DFT results

r2SCAN+U gives La4Co3FeO12 (P-1) an electron occupation of the 5d subshell per lanthanum atom of 1.1, a band center ε_5d − E_VBM of occupied La states of -3.02 eV, an electron occupation of the 4f subshell per lanthanum atom of 0.2, a band center ε_4f − E_VBM of occupied La states of -2.12 eV, an electron occupation of the 3d subshell per cobalt atom of 7.0 and a band center ε_3d − E_VBM of occupied Co states of -3.17 eV.
DFT (r2SCAN) predicts that Ca2Pd3InGe4 (P-4m2) has an electron occupation of the 4d subshell per palladium atom of 9.3, a Pd 4d-band center vs. E_F (occupied states) of -3.52 eV, an electron occupation of the 5s subshell per indium atom of 1.0, an In 5s-band center vs. E_F (occupied states) of -6.51 eV, an electron occupation of the 5p subshell per indium atom of 2.2 and an In 5p-band center vs. E_F (occupied states) of -4.19 eV.
DFT (r2SCAN) gives Ti4Au3Sn2 (C2/m) an electron occupation of the 5p subshell per tin atom of 3.2 and a Sn 5p-band center vs. E_F (occupied states) of -3.75 eV.
r2SCAN+rVV10 gives Cs2TlSbBr6 (P21/c) an electron occupation of the 5p subshell per cesium atom of 6.0, a band center ε_5p − E_VBM of occupied Cs states of -8.21 eV, an electron occupation of the 6s subshell per thallium atom of 1.9, a band center ε_6s − E_VBM of occupied Tl states of -4.56 eV, an electron occupation of the 6p subshell per thallium atom of 0.9 and an electron occupation of the 5s subshell per antimony atom of 2.0.
DFT (r2SCAN) predicts that Rh2VGe (I4/mmm) has an electron occupation of the 4d subshell per rhodium atom of 8.3, a Rh 4d-band center vs. E_F (occupied states) of -3.19 eV, an electron occupation of the 3d subshell per vanadium atom of 3.8, a V 3d-band center vs. E_F (occupied states) of -2.13 eV, an electron occupation of the 4s subshell per germanium atom of 1.4 and a Ge 4s-band center vs. E_F (occupied states) of -9.91 eV.
DFT (r2SCAN) predicts that Zn7(SO4)2(OH)10 (P-1) has an electron occupation of the 3d subshell per zinc atom of 10, a band center ε_3d − E_VBM of occupied Zn states of -4.20 eV, an electron occupation of the 1s subshell per hydrogen atom of 0.3, a band center ε_1s − E_VBM of occupied H states of -6.29 eV, an electron occupation of the 3p subshell per sulfur atom of 1.2 and a band center ε_3p − E_VBM of occupied S states of -6.61 eV.
DFT (r2SCAN) gives CsCa(N3)3·H2O (P-1) an electron occupation of the 5p subshell per cesium atom of 6.0, a band center ε_5p − E_VBM of occupied Cs states of -6.89 eV, an electron occupation of the 2p subshell per oxygen atom of 5.1, a band center ε_2p − E_VBM of occupied O states of -4.44 eV, an electron occupation of the 2p subshell per nitrogen atom of 3.3 and a band center ε_2p − E_VBM of occupied N states of -4.07 eV.
DFT (r2SCAN) predicts that CaScAlSiO6 (P21/c) has an electron occupation of the 3d subshell per scandium atom of 1.2, a band center ε_3d − E_VBM of occupied Sc states of -2.34 eV, an electron occupation of the 3p subshell per aluminum atom of 0.7, a band center ε_3p − E_VBM of occupied Al states of -3.12 eV, an electron occupation of the 3p subshell per silicon atom of 0.9 and a band center ε_3p − E_VBM of occupied Si states of -4.04 eV.
DFT (r2SCAN) predicts that HfAuIn2 (P4/mmm) has an electron occupation of the 5p subshell per indium atom of 2.2 and an In 5p-band center vs. E_F (occupied states) of -3.76 eV.
r2SCAN+U gives GaCrO3 (C2/c) an electron occupation of the 4s subshell per gallium atom of 0.5, a band center ε_4s − E_VBM of occupied Ga states of -6.55 eV, an electron occupation of the 4p subshell per gallium atom of 0.7, a band center ε_4p − E_VBM of occupied Ga states of -4.51 eV, an electron occupation of the 3d subshell per chromium atom of 4.1 and a band center ε_3d − E_VBM of occupied Cr states of -2.19 eV.
r2SCAN+rVV10 gives C33H24N4 (P1) an electron occupation of the 2p subshell per carbon atom of 2.8, a band center ε_2p − E_VBM of occupied C states of -4.97 eV, an electron occupation of the 1s subshell per hydrogen atom of 0.7, a band center ε_1s − E_VBM of occupied H states of -5.97 eV, an electron occupation of the 2p subshell per nitrogen atom of 3.5 and a band center ε_2p − E_VBM of occupied N states of -3.46 eV.
DFT (r2SCAN) gives Sm2Pd2In (P4/mbm) an electron occupation of the 5p subshell per indium atom of 2.2 and an In 5p-band center vs. E_F (occupied states) of -2.05 eV.
DFT (r2SCAN) gives Fe3Ni (P4/mmm) an electron occupation of the 3d subshell per iron atom of 6.7, a Fe 3d-band center vs. E_F (occupied states) of -2.91 eV, an electron occupation of the 3d subshell per nickel atom of 8.8 and a Ni 3d-band center vs. E_F (occupied states) of -2.91 eV.
r2SCAN+U gives Cd2Fe2O7 (Fd-3m) an electron occupation of the 4d subshell per cadmium atom of 9.9, a band center ε_4d − E_VBM of occupied Cd states of -6.26 eV, an electron occupation of the 3d subshell per iron atom of 5.6, a band center ε_3d − E_VBM of occupied Fe states of -5.97 eV, an electron occupation of the 2p subshell per oxygen atom of 5.0 and a band center ε_2p − E_VBM of occupied O states of -2.99 eV.
DFT (r2SCAN) predicts that PrCuCd (P-62m) has an electron occupation of the 5d subshell per praseodymium atom of 2.6, a Pr 5d-band center vs. E_F (occupied states) of -1.83 eV, an electron occupation of the 3d subshell per copper atom of 9.7, a Cu 3d-band center vs. E_F (occupied states) of -3.11 eV, an electron occupation of the 4d subshell per cadmium atom of 9.9 and a Cd 4d-band center vs. E_F (occupied states) of -8.96 eV.
DFT (r2SCAN) gives Ba12Ag6Ga (Im-3) an electron occupation of the 5p subshell per barium atom of 6.0, a Ba 5p-band center vs. E_F (occupied states) of -14.50 eV, an electron occupation of the 4d subshell per silver atom of 9.9, an Ag 4d-band center vs. E_F (occupied states) of -5.00 eV, an electron occupation of the 4s subshell per gallium atom of 1.8 and a Ga 4s-band center vs. E_F (occupied states) of -5.12 eV.
r2SCAN+rVV10 gives Ba(NH3)2(BH4)2 (Pnc2) an electron occupation of the 1s subshell per hydrogen atom of 0.8 and a band center ε_1s − E_VBM of occupied H states of -3.07 eV.
r2SCAN+U predicts that ThNp2F11 (Ibam) has an electron occupation of the 5f subshell per neptunium atom of 3.8, a Np 5f-band center vs. E_F (occupied states) of -1.51 eV, an electron occupation of the 2p subshell per fluorine atom of 5.5 and a F 2p-band center vs. E_F (occupied states) of -5.61 eV.
DFT (r2SCAN) predicts that RbLiTeO3·2H2O (P1) has an electron occupation of the 4p subshell per rubidium atom of 6.0, a band center ε_4p − E_VBM of occupied Rb states of -9.32 eV, an electron occupation of the 1s subshell per hydrogen atom of 0.4, a band center ε_1s − E_VBM of occupied H states of -6.80 eV, an electron occupation of the 5s subshell per tellurium atom of 1.2 and a band center ε_5s − E_VBM of occupied Te states of -7.75 eV.
r2SCAN+rVV10 predicts that C10H14CuN2O6Se (P-1) has an electron occupation of the 2p subshell per nitrogen atom of 3.4, a band center ε_2p − E_VBM of occupied N states of -5.14 eV, an electron occupation of the 1s subshell per hydrogen atom of 0.5, a band center ε_1s − E_VBM of occupied H states of -6.58 eV, an electron occupation of the 3d subshell per copper atom of 9.2 and a band center ε_3d − E_VBM of occupied Cu states of -2.04 eV.
r2SCAN+rVV10 predicts that SnSb11 (P3m1) has an electron occupation of the 5p subshell per antimony atom of 3.2 and a Sb 5p-band center vs. E_F (occupied states) of -3.18 eV.
DFT (r2SCAN) predicts that CrCoP2 (Pmc21) has an electron occupation of the 3d subshell per chromium atom of 5.3, a Cr 3d-band center vs. E_F (occupied states) of -2.47 eV, an electron occupation of the 3d subshell per cobalt atom of 8.0, a Co 3d-band center vs. E_F (occupied states) of -2.41 eV, an electron occupation of the 3p subshell per phosphorus atom of 3.6 and a P 3p-band center vs. E_F (occupied states) of -4.89 eV.
DFT (r2SCAN) predicts that Bi2WO6 (P42/mnm) has an electron occupation of the 2p subshell per oxygen atom of 4.9 and a band center ε_2p − E_VBM of occupied O states of -3.24 eV.
DFT (r2SCAN) predicts that CsKNi(CN)4 (C2/c) has an electron occupation of the 2p subshell per carbon atom of 2.6, a band center ε_2p − E_VBM of occupied C states of -3.68 eV, an electron occupation of the 2p subshell per nitrogen atom of 3.6 and a band center ε_2p − E_VBM of occupied N states of -3.01 eV.